{"formula": "SnIn2Se4", "sg": "R-3m, No. 166", "xc": "DFT-LDA", "cell volume V (hexagonal axes) [Å³]": 516.1, "number of atoms in the cell": 21}
{"formula": "CeHfNi2", "sg": "Amm2, No. 38", "xc": "DFT (r2SCAN)", "cell volume V [Å³]": 142.3, "number of atoms in the cell": 8}
{"formula": "Si2GeC", "sg": "P-4m2", "xc": "DFT-LDA", "cell volume V (4 atoms) [Å³]": 58.28}
{"formula": "Sr2HfRuO6", "sg": "P4/mmm, No. 123", "xc": "MACE-MPA-0 (machine-learned potential)", "remark": "not the ground state", "cell volume V [Å³]": 134.7, "number of formula units Z": 1}
{"formula": "InGaSe2", "sg": "R3m, No. 160", "xc": "DFT-LDA", "cell volume V (hexagonal axes) [Å³]": 620.7, "number of formula units Z": 6}
{"formula": "CSe2", "sg": "Pbcn, No. 60", "xc": "HSE06+D3", "cell volume V (Z = 4) [Å³]": 407.1, "volume per atom [Å³]": 33.93}
{"formula": "Ag4Ga", "sg": "I-42m", "xc": "DFT (PBEsol)", "cell volume V (10 atoms) [Å³]": 179.6}
{"formula": "Zn2HfTiN4", "sg": "Cm", "xc": "HSE06+D3", "cell volume V [Å³]": 176.8, "number of atoms in the cell": 16}
{"formula": "YTaC2", "sg": "Pnma", "xc": "DFT (r2SCAN)", "cell volume V [Å³]": 222.1, "number of formula units Z": 4}
{"formula": "Zr8Mo15O60(SeO4)", "sg": "Cm, No. 8", "xc": "rev-vdW-DF2", "cell volume V (Z = 2) [Å³]": 2795}
{"formula": "Ta4AuSiC2", "sg": "P-6m2, No. 187", "xc": "DFT (PBEsol)", "cell volume V (Z = 1) [Å³]": 112.3}
{"formula": "Ac4NiMn3O12", "sg": "R-3, No. 148", "xc": "hybrid DFT (HSE06)", "cell volume V (hexagonal axes, 60 atoms) [Å³]": 735.6, "volume per atom [Å³]": 12.26}